First-principles data

r2SCAN+rVV10 predicts that the Au(111) (Fm-3m)/Al2Ge2O7(11-1) (C2/c) interface has a shortest film–substrate distance of 2.51 angstrom and an interface dipole potential step ΔV of 0.04 eV.

r2SCAN+rVV10 gives TeS2 [C2] a highest phonon frequency ω_max of 421 cm⁻¹, a highest LO phonon frequency at Γ of 414 cm⁻¹, a phonon band centre of 179 cm⁻¹, a Debye temperature from the first moment of the phonon density of states of 344 K, a maximum phonon gap width Δω_max of 88 cm⁻¹ and a phonon zero-point energy EZP of 33.3 meV atom⁻¹.

r2SCAN with spin–orbit coupling gives chalcostibite CuSbS2 [Pnma] a VB spin splitting of 0.00 meV, a valence-band spin-splitting strength αv of 0.00 eV Å, a conduction-band spin splitting of 0.00 meV and a conduction-band spin-splitting coefficient α of 0.00 eV Å.

PET-OMat-S (machine-learned potential) gives Pt5In2Ga [Pbam] a S-wave velocity of the polycrystalline material of 1.704 km s⁻¹ and a Debye temperature derived from elastic moduli of 224.1 K.

r2SCAN gives LiRuSn4 [I4/mcm] a superconducting gap Δ of 0.094 meV, a London penetration length of 64 nm, a coherence length ξ of 850 nm, a phonon-enhanced Sommerfeld coefficient of 7.3 mJ/(K² mol of formula units), a spin-summed density of states at the Fermi energy of 0.36 per eV per atom and a plasma frequency of 3.7 eV.

GW (G₀W₀@HSE06) predicts that V2O3 [C2/c] has a computed bandgap of 2.24 eV. In the lab, V2O3 (C2/c) shows an optical gap of 0.66 eV (monoclinic, low-temperature insulating phase).

PBEsol predicts that BaMg2Ag4 [I4/mmm] has a second-order elastic constant C44 of 19.81 GPa, a Poisson's ratio (Hill) of 0.322, a longitudinal wave speed cL in a polycrystal of 3.578 km s⁻¹, a S-wave velocity of the polycrystalline material of 1.835 km s⁻¹ and a Debye temperature derived from elastic moduli of 219.9 K.

r2SCAN+rVV10 with HSE06 band edges gives P-3m1 MgBr2(0001) on R-3m NaYS2(0001) a VBO (MgBr2 relative to NaYS2) of -3.88 eV and a CBO (MgBr2 relative to NaYS2) of -1.60 eV.

PET-OMAD-S (machine-learned potential) predicts that InBPSb [Pmmm] has an average volume per atom of 18.9 A^3/atom.

r2SCAN predicts that the Mössbauer signal from 197Au nuclei in MgPdAgAu [F-43m] has a QS(Au) of 0.00 mm/s.

MACE-MPA-0 (machine-learned potential) gives ScBi3Ru2O9 [C2/m] an average volume per atom of 13.5 A^3/atom.

r2SCAN+rVV10 predicts that the FeAl6(001) (Cmcm)/Co2Si(001) (Pnma) interface has a work of separation of 3.75 J m-2, a shortest film–substrate distance of 2.27 angstrom and a junction contact potential of -0.57 eV.

HISS+SOC predicts that CaTl2Se2O8 [R-3m] (using the SrTl2Se2O8 cell parameters) has a computed bandgap of 5.57 eV.

r2SCAN gives Mg2Ga6Ge [Immm] a Ge quadrupolar coupling constant CQ (absolute value) of 29.3 MHz and a highest ν_NQR(Ge) of 4.66 MHz.

r2SCAN+U predicts that TiVF6 [R-3] (at T = 300 K) has a lattice thermal conductivity along the a axis within a single 100 nm grain of 5.0 W/(m K), a grain-interior phonon thermal conductivity parallel to b at 100 nm grain size of 5.0 W/(m K) and a lattice thermal conductivity κL of an individual 100 nm crystallite along the c axis of 6.5 W/(m K).

PBEsol+DMFT gives the Sb_{Co} defect in B20 CoSi [P213] (25% Sb-doped) a largest persistent d-electron local moment in the paramagnet of 0.116 Bohr magnetons and a largest unscreened (instantaneous) d-shell local moment of 1.352 Bohr magnetons.